First-principles data

MnIn [P6/mmm] by optB88-vdW+SOC -> net magnetic moment μ 1.49 μ_B/atom
SrPt3Rh4O12 [Im-3] by r2SCAN -> net magnetic moment μ 0.08 μ_B/atom
NaAgFeCl5 [C2/c] by r2SCAN+U+rVV10 -> net magnetic moment μ 0.00 μ_B/atom
SrCu(SeO3)2 [C2/c] by r2SCAN -> net magnetic moment μ 0.00 μ_B/atom
Fe2Rh3 [P-3m1] by r2SCAN -> net magnetic moment μ 0.00 μ_B/atom
Cs2HgSnTe4 [I-42m] by r2SCAN+rVV10 -> net magnetic moment μ 0.00 μ_B/atom
Li2In3Bi3 [R3m] by r2SCAN -> net magnetic moment μ 0.00 μ_B/atom
potassium ytterbium selenide [R-3m] by r2SCAN+rVV10 -> net magnetic moment μ 0.00 μ_B/atom
TiAu2 [I4/mmm] by revPBE (remark: in its own antiferromagnetic order) -> net magnetic moment μ 0.00 μ_B/atom
LiAlTiO4 [Imma] by r2SCAN -> net magnetic moment μ 0.00 μ_B/atom
ScIrS3 [R-3] by r2SCAN -> net magnetic moment μ 0.00 μ_B/atom
TiHgInB [P-3m1] by r2SCAN -> net magnetic moment μ 0.00 μ_B/atom
TlBiNiCl6 [P312] by r2SCAN+U+rVV10 -> net magnetic moment μ 0.00 μ_B/atom
SrCuO2, thin film exposing the (100) face, thickness ~9 Å, Co replacing the outermost Cu atoms by PBEsol -> net magnetic moment μ 0.19 μ_B/atom
CoNi12Au3 [P4/mmm], on the lattice of CoNi12Cu3 by PBEsol -> net magnetic moment μ 0.50 μ_B/atom
Ti2VO6 [P4_2/mnm] by r2SCAN+U -> net magnetic moment μ 0.00 μ_B/atom